Computed values

- Ti4C2PSe (space group P-6m2): LDA density of states N(E) averaged over approximately EF ± 0.2 eV 0.419 states/eV per atom
- CaRh3InGe (space group P-6m2): LDA density of states N(E) averaged over approximately EF ± 0.2 eV 0.579 states/eV per atom
- Cu2Ag3 (space group C2/m): rVV10 density of states N(E) averaged over approximately EF ± 0.2 eV 0.277 states/eV per atom
- CoPdNi4 (space group C2/m), ε_[100] = -1.5%, uniaxial: r²SCAN density of states N(E) averaged over approximately EF ± 0.2 eV 0.986 states/eV per atom, spin polarization near the Fermi level -71.78 %, maximum atom-resolved spin moment 2.028 Bohr magnetons, energy difference ΔE with respect to the unstrained lattice 1.209 meV atom⁻¹, uniaxial stress (tension positive) -2.099 GPa
- HfVW (space group P4/nmm): r²SCAN density of states N(E) averaged over approximately EF ± 0.2 eV 1.153 states/eV per atom, directionally averaged bare plasma frequency 4.971 eV, in-plane Drude plasma frequency 5.590 eV, bare c-axis plasma frequency ωp,c 3.411 eV, direction-averaged ρλ 8.037 10⁻¹⁶ Ω m², in-plane ρλ product 6.242 10⁻¹⁶ Ω m²
- Hf3CN (space group R3m): GGA-PBEsol (remark: doubtful: the average over energy may be far from the value at the Fermi level itself, and can even change the other way) density of states N(E) averaged over approximately EF ± 0.2 eV 0.624 states/eV per atom
- Zr2PdGe2 (space group P4/mbm), (100) surface, slab thickness = 13.2 Å: LDA density of states N(E) averaged over approximately EF ± 0.2 eV 0.663 states/eV per atom
- Cu6Al (space group R-3m), (0001) surface, 14.3 Å film: r²SCAN density of states N(E) averaged over approximately EF ± 0.2 eV 0.330 states/eV per atom
- Ti2Hg (space group I4/mmm): GGA-PBEsol density of states N(E) averaged over approximately EF ± 0.2 eV 0.809 states/eV per atom, average band velocity magnitude at EF 2.690 10⁵ m/s, G_VRH 42.23 GPa, E_Hill 113.4 GPa, stiffness matrix element C11 205.6 GPa, stiffness matrix element C12 55.43 GPa
- DyCoSi (space group P4/nmm): PBEsol+SOC density of states N(E) averaged over approximately EF ± 0.2 eV 2.338 states/eV per atom, maximum atom-resolved spin moment 4.564 Bohr magnetons, max. abs. orbital moment on a single atom 2.588 Bohr magnetons
- CrGe4 (space group Im-3m): LAK density of states N(E) averaged over approximately EF ± 0.2 eV 0.471 states/eV per atom, spin polarization near the Fermi level 32.09 %, maximum atom-resolved spin moment 2.464 Bohr magnetons
- CaPdGa2Ge (space group I4mm), (100) surface, slab thickness = 8.2 Å: LDA density of states N(E) averaged over approximately EF ± 0.2 eV 0.322 states/eV per atom
- Fe7Ga3 (space group C2/m): HSE06 density of states N(E) averaged over approximately EF ± 0.2 eV 0.396 states/eV per atom, spin polarization near the Fermi level -35.58 %, maximum atom-resolved spin moment 2.988 Bohr magnetons
- FeNi2Te4 (space group C2/m): N12 (remark: doubtful: the average over energy may be far from the value at the Fermi level itself, and can even change the other way) density of states N(E) averaged over approximately EF ± 0.2 eV 0.758 states/eV per atom
- ZnZr2N (space group R-3m): HSE06 density of states N(E) averaged over approximately EF ± 0.2 eV 0.358 states/eV per atom, average band velocity magnitude at EF 5.141 10⁵ m/s
- ordered GaSb0.75As0.25 (space group P3m1): r2SCAN+D4 density of states N(E) averaged over approximately EF ± 0.2 eV 0.027 states/eV per atom